DFT results

formula & symmetry & theory & remark & result \\
\hline
Mn4Ag2GeTe3 & P-4m2 & r²SCAN+rVV10 & - & net magnetic moment 0.00 μB per formula unit \\
Ni3LaBa2O7 & Pmmm & r2SCAN meta-GGA & - & total spin moment 4.97 μB per formula unit \\
In15CdO24 & P2/c & r2SCAN meta-GGA & the magnetic order is undecided & total magnetic moment 1.00 μB/formula unit \\
Ga3OCl5 & P21/c & r²SCAN+rVV10 & - & total magnetic moment 0.00 μB per formula unit \\
PdSr2Na3O6 & C2/m & r2SCAN meta-GGA & - & magnetic moment per formula unit 1.00 μB \\
SrNi2Ir3 & P6/mmm & r2SCAN meta-GGA & - & magnetic moment 0.00 μB/formula unit \\
Hg2AgTe2I & Cm & r2SCAN meta-GGA & - & net moment per formula unit 0.00 μB \\
NbTe2 & P63/mmc & r²SCAN+rVV10 & - & net moment 0.00 μB/formula unit \\